DFT-r2SCAN run on Mg₂TiSnO₆ (R3) finished: frequency of the highest polar LO mode = 772 cm⁻¹
r2SCAN+U and HSE06 run on CaTiW(PO₄)₃ (Cc) finished: frequency of the highest polar LO mode = 1261 cm⁻¹
DFT-r2SCAN run on TbBi₂O₄Cl (P4/mmm) finished: frequency of the highest polar LO mode = 547 cm⁻¹
r2SCAN+U and HSE06 run on Sr2CoO2Cl2 (I4/mmm) finished: frequency of the highest polar LO mode = 567 cm⁻¹
DFT-r2SCAN run on PbB₅O₇F₃ (Cmc2₁) finished: frequency of the highest polar LO mode = 1479 cm⁻¹
r2SCAN and HSE06 run on M'-fergusonite europium orthotantalate finished: frequency of the highest polar LO mode = 833 cm⁻¹
r2SCAN+U and HSE06 run on Fe₃Al₂Si₃O₁₂ (Cc) finished: frequency of the highest polar LO mode = 1041 cm⁻¹
r2SCAN and r2SCAN+rVV10 run on Zn(H2PO2)2 (Pmma) finished: frequency of the highest polar LO mode = 2459 cm⁻¹
r2SCAN+U and HSE06 run on orthorhombic La₂CoO₄ finished: frequency of the highest polar LO mode = 673 cm⁻¹
r2SCAN and r2SCAN+rVV10 run on ordered SiSe₁.₅S₀.₅ (Cm) finished: frequency of the highest polar LO mode = 566 cm⁻¹
DFT-r2SCAN run on terbium(III) arsenate (TbAsO₄) (I4₁/amd) finished: frequency of the highest polar LO mode = 935 cm⁻¹
r2SCAN and r2SCAN+rVV10 run on BaHgGeSe₄ (Ama2) finished: frequency of the highest polar LO mode = 306 cm⁻¹
r2SCAN and r2SCAN+rVV10 run on BaBi₂F₁₂ (P1̄) finished: frequency of the highest polar LO mode = 617 cm⁻¹
r2SCAN+U and HSE06 run on Pr2NiZrO6 (P21/c) finished: frequency of the highest polar LO mode = 651 cm⁻¹
DFT-r2SCAN run on tetrasodium orthosilicate (Na₄SiO₄) (P1̄) finished: frequency of the highest polar LO mode = 976 cm⁻¹
DFT-r2SCAN run on LaTiNbO6 (C2) finished: frequency of the highest polar LO mode = 799 cm⁻¹
r2SCAN and HSE06 run on AuRu(PO4)2 (P-1) finished: frequency of the highest polar LO mode = 1186 cm⁻¹
r2SCAN+U and HSE06 run on InGeMoO₆ (P4₂nm) finished: frequency of the highest polar LO mode = 792 cm⁻¹
PBEsol+U run on MgV2O4 (I41/a) finished: frequency of the highest polar LO mode = 696 cm⁻¹
DFT-r2SCAN run on CaCuSeF (P4/nmm) finished: frequency of the highest polar LO mode = 431 cm⁻¹
r2SCAN+U and HSE06 run on Mn₂In₂O₇ (Fd3̄m) finished: frequency of the highest polar LO mode = 734 cm⁻¹
r2SCAN and r2SCAN+rVV10 run on Sr4SnS5 (I4) finished: frequency of the highest polar LO mode = 290 cm⁻¹
r2SCAN and r2SCAN+rVV10 run on B₂S₂O₉ (C2) finished: frequency of the highest polar LO mode = 1456 cm⁻¹
r2SCAN and r2SCAN+rVV10 run on K2NaGaP2 (Ibam) finished: frequency of the highest polar LO mode = 322 cm⁻¹